Simulation summary

At the r²SCAN+rVV10 level, CsLi2P in Pmmn, No. 59 shows an E_hull of 0.0 meV/atom, a cohesive energy of 2.56 eV per atom and a crystal density of 2.99 g/cm3.
According to r²SCAN+rVV10, C6H14N2O9 in C2/c, No. 15 has an E_hull of 101 meV/atom, a cohesive energy of 4.48 eV per atom and a crystal density of 1.59 g/cm3.
According to r²SCAN+rVV10, Sr6Ag2NS in P21/c, No. 14 has an E_hull of 88 meV/atom, a cohesive energy of 3.32 eV per atom and a crystal density of 4.20 g/cm3.
At the r²SCAN+rVV10 level, TlAg2SbCl6 in R-3, No. 148 shows an E_hull of 66 meV/atom, a cohesive energy of 2.83 eV per atom, a crystal density of 4.49 g/cm3 and a formation energy with SOC of -0.871 eV per atom.
According to r²SCAN+rVV10, CaHAt2 in P-1, No. 2 has an E_hull of 22 meV/atom, a crystal density of 5.42 g/cm3 and a formation energy with SOC of -1.053 eV per atom.
According to r²SCAN+U, Cr4OF11 in P-1 has an E_hull of 28 meV/atom and a crystal density of 3.93 g/cm3.
According to DFT (r2SCAN), Ra2Cu(OH)6 in P21/c has an E_hull of 0.0 meV/atom, a cohesive energy of 4.10 eV per atom, a crystal density of 5.89 g/cm3 and a formation energy with SOC of -1.578 eV per atom.
At the r²SCAN+rVV10 level, CsAu2PSe4 in I222, No. 23 shows an E_hull of 48 meV/atom, a cohesive energy of 3.26 eV per atom, a crystal density of 6.07 g/cm3 and a formation energy with SOC of -0.405 eV per atom.
At the r²SCAN+rVV10 level, C10H10BiN11 in Cmc21, No. 36 shows an E_hull of 345 meV/atom, a cohesive energy of 4.70 eV per atom, a crystal density of 2.30 g/cm3 and a formation energy with SOC of 0.177 eV per atom.
According to r²SCAN+rVV10, Ce2NI3 in C2/m, No. 12 has an E_hull of 44 meV/atom, a cohesive energy of 4.70 eV per atom, a crystal density of 5.68 g/cm3 and a formation energy with SOC of -1.708 eV per atom.
According to DFT (r2SCAN), Mg(HF2)2 in Fddd has an E_hull of 44 meV/atom, a cohesive energy of 3.95 eV per atom and a crystal density of 2.94 g/cm3.
According to r²SCAN+rVV10, Sr6N2Te3 in R-3c has an E_hull of 0.0 meV/atom, a cohesive energy of 4.14 eV per atom, a crystal density of 4.87 g/cm3 and a formation energy with SOC of -1.516 eV per atom.